| Formula | Space group | Functional | Wire grid polariser extinction ratio (ER) at 365 nm [dB] | TM transmittance of the wire grid at 365 nm [%] |
|---|---|---|---|---|
| orthorhombic SrRhCd₂ | Cmcm, #63 | Meep, on r²SCAN | 17.2 | 62 |